Crystal & Symmetry & Theory & Result \\
\hline
Na2F3 & R-3c & r²SCAN & cell volume V (hexagonal axes, Z = 6) 402.2 Å³ \\
BaTeO3 & P21/m & HSE & cell volume V 188.7 Å³; number of formula units Z 2; volume per atom 18.87 Å³ \\
GaSb3SeTe5 & Pm & PET-OMat-S+D3(BJ) (machine-learned potential) & cell volume V (10 atoms) 293.7 Å³ \\
In3Ga5Sb8 & R3m & r²SCAN & cell volume V (hexagonal axes, 48 atoms) 1499 Å³ \\
Cr3As & Pm-3n & SOGGA & cell volume V (8 atoms) 91.69 Å³ \\
Mg2NiH4 & C2/c & r²SCAN & cell volume V (56 atoms) 533.1 Å³ \\
Hf4AuC2As & P-6m2 & r²SCAN & cell volume V 128.8 Å³; number of atoms in the cell 8 \\
cubic Na3SbSe4 & I-43m & GGA-PBEsol & cell volume V (16 atoms) 421.2 Å³ \\
Ba2CrCl6 & P2_1/c & r²SCAN+U+rVV10 & cell volume V 497.3 Å³; number of atoms in the cell 18; volume per atom 27.63 Å³ \\
low quartz (SiO2) & - & SevenNet-l3i5 (machine-learned potential) & cell volume V 120.8 Å³; number of atoms in the cell 9 \\
PdGa2Se4 & Pnnm & r²SCAN+rVV10 & cell volume V (Z = 2) 331.2 Å³ \\
TiNbZn4 & F-43m & MACE-MPA-0 (machine-learned potential) & cell volume V 366.0 Å³; number of atoms in the cell 24 \\
AgBiS2 & R-3m & HSE & cell volume V (hexagonal axes, 12 atoms) 268.4 Å³ \\
NaGaO2 & R-3m & r²SCAN & cell volume V (hexagonal axes) 122.4 Å³; number of atoms in the cell 12; volume per atom 10.20 Å³ \\
Mg2ZnAs2 & P42mc & r²SCANh & cell volume V 903.6 Å³; number of formula units Z 8 \\
Zr2Ag2In3Sn & Fmmm & PET-OMat-S (machine-learned potential) & cell volume V 678.9 Å³; number of atoms in the cell 32; volume per atom 21.22 Å³ \\
Au3Zn & I4/mmm & r²SCAN & cell volume V (Z = 4) 266.2 Å³ \\
Zn4P6N12S & I-43m & r²SCAN & cell volume V (46 atoms) 546.5 Å³ \\
NaCl-type LuS & - & GGA-PBEsol & cell volume V 149.5 Å³; number of formula units Z 4; volume per atom 18.69 Å³ \\
LiCd2AlS4 & I-42m & HSE & cell volume V (Z = 2) 362.2 Å³; volume per atom 22.64 Å³ \\
BaCaAg3 & Cmcm & r²SCAN & cell volume V 571.2 Å³; number of formula units Z 4 \\
BaCaZn2Ge2 & P-3m1 & GGA-PBEsol & cell volume V 141.0 Å³; number of atoms in the cell 6 \\
Pd5Al3 & Pbam & r²SCAN & cell volume V (Z = 2) 228.5 Å³ \\
Cu4TiS4 & I-42m & GGA-PBEsol & cell volume V 302.6 Å³; number of atoms in the cell 18 \\